Calculated properties

- 1T-PtS₂ [P-3m1]: r²SCAN unit-cell volume (3 atoms) 61.20 Å³
- AlP [P-6m2]: GGA-PBE unit-cell volume 33.81 Å³, number of atoms in the cell 2